First-principles data

r2SCAN run on HfNbFeSi2 (C2/m) finished: DOS at the Fermi level (SOC included) = 0.59 per eV per atom, cohesion energy calculated with SO coupling = 5.91 eV atom⁻¹
PET-OMat-S (machine-learned potential) run on LaYCu2Ni2 (P-3m1) finished: K0 = 81 GPa